Calculated properties

HfZr2TiO8 (P-4m2); SevenNet-0 (machine-learned potential); volume of the conventional unit cell: 134.3 Å³; number of formula units Z: 1; volume per atom: 11.19 Å³
TaIrRhIn (I-4m2); rSCAN; cell volume (8 atoms): 129.0 Å³